DFT results

ZrTiSiGe (Pm); PET-OMat-S (machine-learned potential); conventional cell volume 136.4 Å³; number of atoms in the cell 8
Pb<sub>2</sub>CsClF<sub>4</sub> (P4mm); r2SCAN+rVV10; conventional cell volume (8 atoms) 171.0 Å³
TlHIBr (Ima2); DFT (r2SCAN); conventional cell volume 502.8 Å³; number of atoms in the cell 16
Co<sub>3</sub>Pt<sub>2</sub>Mn (C2/m); r2SCAN+rVV10; conventional cell volume (12 atoms) 157.2 Å³
Heusler SnHfNi<sub>2</sub>; DFT-PBEsol; conventional cell volume 238.2 Å³; number of atoms in the cell 16
WMnSrO<sub>6</sub> (P312); r2SCAN+U; conventional cell volume (Z = 1) 120.1 Å³; volume per atom 13.34 Å³
cubic SnCsCl<sub>3</sub>; optB88-vdW; conventional cell volume 172.0 Å³; number of atoms in the cell 5
VTl<sub>4</sub>Br<sub>7</sub> (C2/m); r2SCAN+U+rVV10; conventional cell volume (24 atoms) 769.0 Å³